Calculated properties

Formula, Symmetry, Case, Functional, Remark, Result
Ce4PuO10, I4/mmm, -, r²SCAN, -, cell volume per atom 13.3 Å^3/atom
zircon (ZrSiO4), -, N(O) center, HSE06, N_O(+5) can rearrange into a lower defect; N_O(+5) may not be converged; the host may rearrange around N_O(+5), total magnetic moment in charge state +5 0 Bohr magnetons
Na3HO, P21/m, -, r²SCAN, -, effective mass of electrons 0.66 m_0
Cu3MgCr8Se16, R3m, -, r²SCAN, -, copper 3d density of states at the Fermi energy per eV per copper atom 0.44; chromium 3d density of states at the Fermi energy per eV per chromium atom 0.22; selenium 4p density of states at the Fermi energy per eV per selenium atom 0.41
Ba2Rh, P-3m1, -, SOGGA, -, minimum optical phonon frequency ω_min at the Γ point (imaginary modes negative) 48.50 cm^-1
K3ClF6, P21/c, -, r²SCAN, -, shortest Cl–F distance 1.81 Å; shortest K–F distance 2.51 Å
BaHf(PO4)2, C2/m, V(Ba) center, r2SCAN with HSE06 band edges, -, (−1/−2) level relative to the valence band maximum 2.10 eV; (−1/−2) level's depth below the conduction band minimum 4.73 eV
LuCuW2O8, P2/c, -, r²SCAN, -, modulus of hydrostatic compression 113 GPa
C3H2AgN3O2, P21/c, -, r2SCAN+rVV10, -, 4d-projected electron count per Ag site in the occupied bands 9.9; normalized first moment of the occupied Ag 4d projected density of states about the VBM -2.09 eV; 2p-projected electron count per C site in the occupied bands 2.1; normalized first moment of the occupied C 2p projected density of states about the VBM -6.27 eV; 2p-projected electron count per O site in the occupied bands 4.6; normalized first moment of the occupied O 2p projected density of states about the VBM -4.49 eV
YPSe4, P-1, pressurized to 0.5 GPa, rVV10, -, minimum optical phonon frequency ω_min at the Γ point (imaginary modes negative) 51.51 cm^-1
Ga3AlAs4, P21, "Ga(i) (q = 0) center, calculated in a cell of 64 atoms", r²SCAN, -, maximum host-atom displacement 1.344 Å
skutterudite CaFe4P12, -, -, r²SCAN, -, Ca local moment -0.04 Bohr magnetons; Fe local moment 0.42 Bohr magnetons
HgTlAs3O6, R3, -, MACE-MPA-0 (machine-learned potential), -, C11 27.36 GPa; C12 24.33 GPa; C13 19.35 GPa; C33 55.80 GPa; C44 5.42 GPa
PbS2, I4/mcm, -, r2SCAN + spin-orbit coupling, "The undoped crystal's own electrons and holes change the coefficient by 10 μV/K or more up to 10¹⁸ per cm³ at 300 K, up to 10¹⁹ at 600 K and up to 10¹⁹ at 900 K, and the second set's often at heavier doping and lower temperature too. Those values, of which some even have their sign reversed, hang on the gap, and on giving electrons and holes the same relaxation time. r2SCAN usually makes a gap too narrow. HSE06 gives these bands a gap of 0.25 eV", intrinsic conductivity per unit relaxation time (σ/τ) at T = 300 K 0.48 ×10¹⁸ per Ω m s; intrinsic conductivity per unit relaxation time (σ/τ) at T = 600 K 1.8 ×10¹⁸ per Ω m s; intrinsic conductivity per unit relaxation time (σ/τ) at T = 900 K 3.6 ×10¹⁸ per Ω m s
BaCo4Pt2, P-3, -, r²SCAN, -, volumetric mass density 10.16 g/cm3; energy relative to competing phases 86 meV per atom; cohesive energy (E_coh) 4.90 eV per atom; total DOS at the Fermi energy 0.58 per eV per atom
Na2LiMn(CO3)(PO4), P21/m, -, r2SCAN+U, -, electron DOS effective mass 0.59 m_0; conduction-band effective DOS at 300 K 1.1e+19 per cm³; separation between the lowest conduction band and the next one of the same spin 0.94 eV; hole effective mass mh* 50 m_0; mh* (DOS) 17 m_0; effective DOS Nv (T = 300 K) 1.8e+21 per cm³
Sc3AsTe3, P21/m, temp. 600 K, r2SCAN+rVV10, -, phonon frequency below which 50% of the heat is carried for a grain size of 100 nm 56 cm^-1; phonon frequency below which 90% of the heat is carried for a grain size of 100 nm 129 cm^-1
cubic NaI(100) on top of cubic InP(110), -, -, r2SCAN+rVV10 with HSE06 band edges, -, valence-band edge of NaI above that of InP -1.10 eV; conduction-band edge of NaI above that of InP 1.99 eV
BiInSeS2, P21/m, temp. 300 K, r2SCAN+rVV10, -, cubic-to-harmonic force ratio in percent at classical thermal displacements 20; four-phonon percentage of the total scattering rate of heat-carrying phonons 10; Wigner coherence term as a percentage of total κL 15
Ca3AlN3, P21/c, temp. 600 K, r²SCAN, -, κ_lat 2.1 W/m·K; isotope-pure lattice thermal conductivity (LTC) 2.1 W/m·K; lattice thermal conductivity at a grain size of 100 nm 1.9 W/m·K; lattice thermal diffusivity 0.79 mm²/s; ρc_v 2.66 MJ/(m³ K); heat-capacity-weighted anharmonic linewidth (% of frequency) 5.4
defect chalcopyrite MnGa2Se4, -, "Ag(Mn) center, sublattice concentration 1/5", LDA+U, "doubtful: the moment doesn't fit the electron count, so bands are partly filled on this k-mesh", net spin magnetic moment per cell 19.37 Bohr magnetons; largest local magnetic moment (spin contribution) 4.509 Bohr magnetons
Mn2CoZn, P4mm, -, HSE06, -, DOS within ~0.2 eV of EF 0.319 states/eV per atom; spin polarisation near the Fermi level -26.19 %; largest local magnetic moment (spin contribution) 4.505 Bohr magnetons
Hf2Co4P3, P-62m, -, r²SCAN, -, 5d-projected electron count per Hf site in the occupied bands 3.3; occupied Hf 5d band center relative to the Fermi level -3.55 eV; 3d-projected electron count per Co site in the occupied bands 8.0; occupied Co 3d band center relative to the Fermi level -2.27 eV; 3p-projected electron count per P site in the occupied bands 3.7; occupied P 3p band center relative to the Fermi level -5.56 eV
TiO2, C2/m, -, r²SCAN, -, splitting of the top two valence bands 0.21 eV
PbSe, P63/mmc, -, r2SCAN+rVV10, -, shortest Pb–Se distance 2.97 Å
KVOF3, Pnma, -, r2SCAN+U, -, phonon contribution to the Helmholtz free energy (T = 50 K) 55 meV per atom; phonon contribution to the Helmholtz free energy (T = 100 K) 52 meV per atom; phonon contribution to the Helmholtz free energy (T = 200 K) 39 meV per atom; phonon contribution to the Helmholtz free energy (T = 298 K) 17 meV per atom; phonon contribution to the Helmholtz free energy (T = 600 K) -88 meV per atom; phonon contribution to the Helmholtz free energy (T = 1000 K) -284 meV per atom
Sr2SnS4, Ama2, "(100) surface, ending in half a plane of Sr over S", r2SCAN+rVV10, -, E_surf 0.59 J/m²
RhNi4, I4/mmm, -2% biaxial strain in the (001) plane, PBEsol+DMFT, -, largest long-lived d-shell local moment in the paramagnetic state 0.319 Bohr magnetons; largest instantaneous d-electron local moment 1.271 Bohr magnetons; quasiparticle mass renormalization 2.017
CuIn3N2S2, P-4m2, -, HSE12s, -, minimum optical phonon frequency ω_min at the Γ point (imaginary modes negative) 61.33 cm^-1
SrNi2Fe(PO4)3, Imma, -, r2SCAN+U, -, hull distance 0.0 meV per atom; volumetric mass density 4.06 g/cm3
Ca2SnTe3, P-3m1, "(11-20) surface plane, film 4.5 angstroms in thickness", TASK, -, CBM depth below vacuum 1.95 eV
La2MnSbO7, Imma, -, r2SCAN+U, -, electron effective mass along the c axis 0.98 m_0; electron effective mass me* along the a direction 0.99 m_0; b-axis electron effective mass 1.2 m_0